1. TaNbO2Br4I2 (Cm): r²SCAN+D3(BJ) mean nearest-neighbour (NN) distance of niobium for a coordination number of 2 1.924 angstrom, mean nearest-neighbour (NN) distance of tantalum for a coordination number of 2 1.924 angstrom